Calculated properties

compound & symmetry & functional & remark & result \\
\hline
YScCu₂O₄ & No. 12 & DFT-PBEsol & doubtful: it relaxed to a cell whose proportions differ from the given one's by over 8% & cell volume 221.2 Å³; number of formula units Z 2 \\
Sr24Ca7MnO32 & R3m & DFT (r2SCAN) & - & cell volume (hexagonal axes) 3155 Å³; number of atoms in the cell 192 \\
MgPdCd & No. 194 & DFT (r2SCAN) & - & unit cell volume 104.6 Å³; number of atoms in the cell 6 \\
CaB₂C₆ & No. 42 & hybrid DFT (HSE06) & - & unit cell volume (Z = 4) 410.0 Å³ \\